Calculated properties

Ga1 Sn1 Sr1 [P3m1] by PBEsol with the coupling to phonons => electronic specific heat coefficient γ 5.80 mJ/(mol K²)
Ge1 Y1 Zn1 [P-6m2] by PBEsol with the coupling to phonons => electronic specific heat coefficient γ 4.64 mJ/(mol K²)
Ca2 Ga1 Si3 [P3m1] by PBEsol with the coupling to phonons => electronic specific heat coefficient γ 11.42 mJ/(mol K²)
Cu1 Hg1 Se2 [P-4m2] by PBEsol with the coupling to phonons => electronic specific heat coefficient γ 13.37 mJ/(mol K²)
Al1 Ba2 Ge2 Zn1 [P3m1] by PBEsol with the coupling to phonons => electronic specific heat coefficient γ 16.10 mJ/(mol K²)
MgPb2H [P4/nmm] by PBEsol with the coupling to phonons => electronic specific heat coefficient γ 8.35 mJ/(mol K²)
B2 YZn [Pm-3m] by PBEsol with the coupling to phonons => electronic specific heat coefficient γ 12.24 mJ/(mol K²)
Ca2 Cu2 H1 P2 [P-6m2] by PBEsol with the coupling to phonons => electronic specific heat coefficient γ 5.61 mJ/(mol K²)